Q: What does r2SCAN+U+rVV10 give for K2LiCu2Cl6 (C2/m)?
A: The electrons per atom (filled shells, K 3p) is 6.0, the band centre from the Fermi level (filled shells, K 3p) is -12.61 eV, the electrons per atom (filled shells, Cu 3d) is 9.6, the band centre from the Fermi level (filled shells, Cu 3d) is -2.85 eV, the electrons per atom (filled shells, Cl 3p) is 5.7 and the band centre from the Fermi level (filled shells, Cl 3p) is -2.68 eV.

Q: What does r2SCAN+rVV10 give for amorphous Te-Sb (26 at.% Sb, balance Te) (remark: a learned potential made the glass; this method failed its lab check; its conductivities tend to be low)?
A: The Allen-Feldman thermal conductivity at 300 K is 0.165 W/(m K) and the thermal diffusivity at 300 K is 0.144 mm²/s.